r²SCAN+rVV10 predicts that K2WSe4 (space group No. 62) has a volume of 31 A^3/atom. r²SCAN+SOC predicts that negative charge carriers (e⁻) in Ba2NdNbO6 (space group No. 225) has a thermoelectric power (TEP) at room temperature with doping of 1e+18 per cubic centimetre of -669 μV K⁻¹, a thermoelectric power (TEP) at room temperature with doping of 1e+19 per cubic centimetre of -471 μV K⁻¹, a thermoelectric power (TEP) at room temperature with doping of 1e+20 per cubic centimetre of -273 μV K⁻¹ and a thermoelectric power (TEP) at room temperature with doping of 1e+21 per cubic centimetre of -86 μV K⁻¹. r²SCAN predicts that a self-localized hole in double perovskite Sr2InNbO6 (space group No. 14) has a trapping energy of 0.59 eV, a level energy relative to the VBM (E − E_VBM) of 1.74 eV and a structural distortion energy ΔE_dist of 1.15 eV. r²SCAN+U+rVV10 predicts that Na2VBr2Cl2 (space group No. 65) has a V–Cl nearest-neighbor distance of 2.52 Å, a V–Br nearest-neighbor distance of 2.67 Å and a Na–Cl nearest-neighbor distance of 2.75 Å. r²SCAN gives the (100) surface of LaCoAsN (space group P4/nmm) (ending in LaCoAsN over LaCoAsN) a WF of 3.1 eV. r²SCAN+rVV10 gives Bi4InSe7 (space group No. 164) a CIELAB lightness of 74, an a* of 0.00, a b* value of -8 and a C* value in CIELAB color space of 8. r²SCAN predicts that Sr2Pt3Ga4Ge (space group P-4m2) has an average volume of strontium atoms by Bader partitioning of 18.1 Å^3, an average volume of platinum atoms by Bader partitioning of 26.9 Å^3, an average volume of gallium atoms by Bader partitioning of 15.7 Å^3 and an average volume of germanium atoms by Bader partitioning of 21.4 Å^3. r²SCAN predicts that Pb2Cu3B4O11 (space group No. 13) has an energy above hull (E_hull) of 16 meV per atom, a cohesive energy (E_coh) of 5.47 eV atom⁻¹, a mass per unit volume of 5.81 g/cm^3 and a heat of formation with spin-orbit effects included of -1.771 eV atom⁻¹. MACE-MPA-0 (machine-learned potential) predicts that Rh2ZnB2 (space group No. 139) (remark: doubtful: it relaxed to a cell whose proportions differ from the given one's by over 8%; without LO-TO splitting) has a highest Γ-point phonon frequency of 593 1/cm. r²SCAN+rVV10 with HSE06 band edges predicts that Li incorporated on the Sn sublattice in SnTe (space group No. 62) (under the most favorable growth conditions for the defect) has an E_form at the VBM (q = 0) of 0.60 eV and an E_form at the VBM (q = -1) of 0.60 eV. r²SCAN+rVV10 gives Fddd TiGe2(111) on Cmmm BiTi8O7(010) a work of separation of 1.52 J m⁻², a smallest cross-interface atomic separation of 2.53 Å and a contact potential difference Φ(TiGe2) − Φ(BiTi8O7) of 1.24 eV. r²SCAN+SOC predicts that Cs3RbV2O7 (space group No. 12) has a r²SCAN bandgap including SOC of 3.98 eV.